Computed values

tetragonal Fe₂Ni₄GeSi (P4/mmm), (001)-plane biaxial strain: +2%
functional: DFT-r2SCAN
density of states within about 0.2 eV of the Fermi level: 0.667 states/eV per atom
spin polarisation near the Fermi level: -42.75 %
largest spin moment on one atom: 2.836 μB

monoclinic PdSeCl (C2/m)
functional: DFT-HSE06
theoretical least direct gap: 2.45 eV